DFT results

r2SCAN+rVV10 predicts that a-SiON$_{0.67}$ (remark: a learned potential made the glass) has a mass density (ρ) of 2.74 g/cm³. DFT (PBEsol) predicts that PdNiAuSn [No. 119] has a calculated density of 12.92 g/cm³, a mean nearest-neighbor separation of 2.739 Å, a unit-cell edge length a of 4.174 Å, a c of 7.097 Å and a mean distance d$_{avg}$ of the 12 nearest atoms from the Au site of 2.810 Å. r2SCAN+rVV10 gives In$_{2}$SnTa$_{2}$O$_{6}$ [No. 12] a calculated density of 7.48 g/cm³, a signed distance to the hull of all other phases (positive above) of 102 meV/atom, a cohesive energy of 6.07 eV atom⁻¹ and a total density of states (TDOS) at E$_{F}$ of 0.11 per eV per atom. r2SCAN+rVV10 predicts that a-ZrO$_{2}$-HfO$_{2}$ (molar ratio 92:8) (remark: a learned potential made the glass) has a mass density (ρ) of 5.83 g/cm³. r2SCAN meta-GGA gives GaMoO$_{2}$ [No. 11] a calculated density of 6.71 g/cm³, a signed distance to the hull of all other phases (positive above) of 180 meV/atom, a cohesive energy of 5.07 eV atom⁻¹ and a total density of states (TDOS) at E$_{F}$ of 0.25 per eV per atom. r2SCAN meta-GGA gives PmPd$_{6}$H [No. 148] a calculated density of 10.93 g/cm³, a signed distance to the hull of all other phases (positive above) of 34 meV/atom and a total density of states (TDOS) at E$_{F}$ of 0.30 per eV per atom. r2SCAN meta-GGA predicts that Sr$_{2}$BiSbO$_{2}$S$_{3}$ [No. 2] (ordered, space group P$\bar{1}$, 80% unlike pairs) has a calculated density of 5.207 g/cm³, a mean nearest-neighbor separation of 2.344 Å, a unit-cell edge length a of 6.817 Å, a b-axis lattice constant of 7.891 Å and a c of 8.176 Å. r2SCAN meta-GGA predicts that YFeIrSi2 [I-4m2] has a calculated density of 8.27 g/cm³.